Simulation summary

Compound  Symmetry  Case  Method  Mean isomer shift δ with respect to CaSnO₃ or SnO₂ [mm/s]
Ca₂Rh₃IrSn₄ intermetallic  P-4m2, tetragonal  Mössbauer signal from 119Sn nuclei  r2SCAN  1.64
Ba₂GaSn₂ intermetallic  Amm2, orthorhombic  Mössbauer signal from 119Sn nuclei  r2SCAN  2.19
SrPt₂Sn₄ intermetallic  Pnma, orthorhombic  Mössbauer signal from 119Sn nuclei  r2SCAN  2.15
potassium tin arsenide KSn₃As₃  Pnma, orthorhombic  Mössbauer signal from 119Sn nuclei  r²SCAN+rVV10  2.28
Sr2AuZnSn2  P-6m2  119Sn Mössbauer spectrum  r2SCAN  1.81
RhSn₂ intermetallic  Cmce, orthorhombic  Mössbauer signal from 119Sn nuclei  r2SCAN  1.90
LaNiSn₂ intermetallic  Cmcm, orthorhombic  Mössbauer signal from 119Sn nuclei  r2SCAN  1.80
Sn3Sb  C222  119Sn Mössbauer spectrum  r²SCAN+rVV10  2.54
Sr2Ir3PdSn4  P-4m2  119Sn Mössbauer spectrum  r2SCAN  1.64
LaPtAuSn2  P21/m  119Sn Mössbauer spectrum  r2SCAN  1.66
SrIn₂Sn₆ intermetallic  Cmmm, orthorhombic  Mössbauer signal from 119Sn nuclei  r2SCAN  2.49
Sc₁₁Ir₄Sn₉ intermetallic  Cmmm, orthorhombic  Mössbauer signal from 119Sn nuclei  r2SCAN  1.87
strontium tin oxide Sr₄Sn₃O₁₀  I4/mmm, tetragonal  Mössbauer signal from 119Sn nuclei  r2SCAN  -0.02
Sr₅Sn₄ intermetallic  C2/m, monoclinic  Mössbauer signal from 119Sn nuclei  r2SCAN  1.95
SrSn₂Bi₂ intermetallic  P2₁/m, monoclinic  Mössbauer signal from 119Sn nuclei  r²SCAN+rVV10  2.64
La₂PdAu₃Sn₂ intermetallic  P3m1, trigonal  Mössbauer signal from 119Sn nuclei  r2SCAN  1.84
La₃CoSn₂ intermetallic  Pnma, orthorhombic  Mössbauer signal from 119Sn nuclei  r2SCAN  1.84